[GW (G0W0 from HSE06)] GeSi2 (P-3m1), +0.5% biaxial strain in the (0001) plane: calculated bandgap energy = 1.25 eV
[HSE06] Cr₄AlAgSe₈ (F4̄3m, #216): calculated bandgap energy = 1.35 eV
[M08-HX] Sn₂OBr₂ (C2/m, #12): calculated bandgap energy = 4.98 eV
[r²SCAN] YNb2O5N (P1): calculated bandgap energy = 3.00 eV